DFT results

tetragonal Mo$_2$VTa$_3$ (space group P4/mmm) by HISS+SOC => conventional cell volume 97.68 Å³, number of formula units Z 1
hexagonal Cd$_3$PrP$_3$ (space group P6$_3$/mmc) by DFT-r2SCAN => conventional cell volume (14 atoms) 338.1 Å³, volume per atom 24.15 Å³
triclinic CrMnO$_4$ (space group P1) by r²SCAN+U => conventional cell volume 172.3 Å³, number of formula units Z 3
monoclinic VGaO$_4$ (space group C2/m) by DFT-r2SCAN => conventional cell volume (Z = 4) 271.5 Å³, volume per atom 11.31 Å³
cuprite Cu$_2$O by DFT (LDA) => conventional cell volume 72.94 Å³, number of atoms in the cell 6, volume per atom 12.16 Å³
trigonal CuLuS$_2$ (space group P3m1) by DFT-PBEsol => conventional cell volume 75.11 Å³, number of atoms in the cell 4
trigonal Cu$_2$Ru$_3$ (space group P$\bar{3}$m1) by DFT-PBE => conventional cell volume 71.54 Å³, number of atoms in the cell 5, volume per atom 14.31 Å³
CsCNS (space group Pnma) by MACE-MPA-0+D3(BJ) (machine-learned potential) => conventional cell volume (Z = 4) 419.8 Å³